First-principles data

Calculations on rhombohedral Y<sub>4</sub>SeO<sub>2</sub> (R-3m) with r²SCAN yield an electronic DOS in a window of about ±0.2 eV centered on the Fermi energy of 0.431 states/eV per atom, an arithmetic mean of the Voigt and Reuss shear moduli of 54.52 GPa, a polycrystalline Young's modulus (Hill) of 136.7 GPa, a c<sub>11</sub> of 170.2 GPa, a c<sub>12</sub> of 53.12 GPa and a c<sub>13</sub> of 55.86 GPa.